DFT-PBE gives PbLaSn$_{2}$O$_{6}$ (R32) a cell volume V (hexagonal axes, Z = 3) of 442.1 Å³.
r2SCAN+SOC gives LaYPtCu (Amm2) a cell volume V (8 atoms) of 187.9 Å³.
DFT-PBEsol gives CuAu-ordered Ga2PAs (P-4m2) a cell volume V of 87.12 Å³ and a number of atoms in the cell of 4.
GFN1-xTB (tight binding) gives SnGe (I$\bar{4}$m2) a cell volume V of 79.99 Å³ and a number of formula units Z of 2.
DFT-r2SCAN predicts that Cs$_{3}$SI (Pnma) has a cell volume V of 1005 Å³ and a number of formula units Z of 4.
r2SCAN+rVV10 gives SnP (R3m) a cell volume V (hexagonal axes) of 318.9 Å³ and a number of formula units Z of 6.
DFT-r2SCAN gives YPtAuGa$_{2}$ (P4/nmm) a cell volume V of 190.2 Å³, a number of atoms in the cell of 10 and a volume per atom of 19.02 Å³.
PET-MAD-S 1.6 (machine-learned potential) predicts that ZnCd$_{2}$F$_{2}$Br$_{4}$ (I4/mmm) has a cell volume V (18 atoms) of 536.8 Å³ and a volume per atom of 29.82 Å³.
r2SCAN+rVV10 predicts that CsK$_{2}$Pt$_{3}$P$_{2}$ (R$\bar{3}$m) has a cell volume V (hexagonal axes, 24 atoms) of 574.6 Å³.
optB88-vdW predicts that bulk Janus 3R-MoSSe has a cell volume V (hexagonal axes) of 178.8 Å³ and a number of formula units Z of 3.
rev-vdW-DF2 predicts that Ge$_{2}$Al$_{2}$Se$_{5}$ (P$\bar{3}$m1) has a cell volume V (9 atoms) of 197.8 Å³.
r2SCAN+rVV10 predicts that C21H12OTe2 (P2/c) (remark: doubtful: the cells may differ in a second way, such as a distortion that only some of them made, so their differences needn't come from the stated change) has a cell volume V of 814.1 Å³ and a number of formula units Z of 2.
r2SCAN+rVV10 gives LiAl(CO$_{3}$)$_{2}$·10H$_{2}$O (P$\bar{1}$) a cell volume V (40 atoms) of 306.0 Å³.
PBEsol+U predicts that Mg$_{3}$Zn$_{3}$S$_{2}$Te$_{4}$ (Cm) has a cell volume V (24 atoms) of 642.0 Å³.
DFT-r2SCAN gives HfNi4Ga (F-43m) a cell volume V (24 atoms) of 301.2 Å³.
r2SCAN+rVV10 predicts that KNaNb$_{2}$Te$_{4}$ (Pnnm) has a cell volume V of 425.9 Å³ and a number of formula units Z of 2.
r2SCAN+U predicts that YBiCr$_{2}$O$_{6}$ (R3) has a cell volume V (hexagonal axes) of 344.7 Å³, a number of formula units Z of 3 and a volume per atom of 11.49 Å³.
SevenNet-0 (machine-learned potential) predicts that cubic perovskite SrNbO$_{3}$ (Pm$\bar{3}$m) has a cell volume V (5 atoms) of 68.35 Å³.
r2SCAN-L gives pyrite-type GeN2 (Pa-3) a cell volume V of 104.0 Å³, a number of formula units Z of 4 and a volume per atom of 8.665 Å³.
DFT (LDA) gives Ni2SiP3 (R-3) a cell volume V (hexagonal axes) of 471.2 Å³ and a number of atoms in the cell of 36.
optB88-vdW predicts that LiCuAl2Te4 (I-4) has a cell volume V (16 atoms) of 465.8 Å³.
DFT-r2SCAN predicts that NaLi$_{2}$Sc$_{6}$Nb$_{3}$N$_{12}$ (Fmm2) has a cell volume V (96 atoms) of 1068 Å³ and a volume per atom of 11.13 Å³.
PET-MAD-S 1.6 (machine-learned potential) predicts that Li$_{2}$Sr$_{2}$Mg$_{2}$O$_{5}$ (P$\bar{3}$m1) has a cell volume V of 128.3 Å³ and a number of formula units Z of 1.
r2SCAN+rVV10 predicts that RbKBeSiSe$_{4}$ (F222) has a cell volume V of 1768 Å³ and a number of atoms in the cell of 64.